Crystal & Space group & Theory & Remark & Result \\
\hline
Ge–MgS heterointerface on MgS(110) & - & HSE06 + spin-orbit coupling & this method failed a lab check: barrier for electrons & CBO (MgS − Ge) 0.503 eV \\
RuSb2(110) with a Ca(110) overlayer & - & r2SCAN+rVV10 & - & shortest interatomic distance across the interface 2.74 Å; potential step due to the interface dipole -1.56 eV \\
Sc2ZnGeN4 & No. 82 & r2SCAN meta-GGA & - & softest optical mode frequency at q = 0 (negative if unstable) 176.9 cm^-1 \\
Y3NiTe & No. 12 & r2SCAN meta-GGA & - & crystal density 5.76 g/cm³; energy above the convex hull of competing phases 37 meV atom⁻¹; energy of cohesion 4.63 eV atom⁻¹; N(EF) 0.79 per eV per atom \\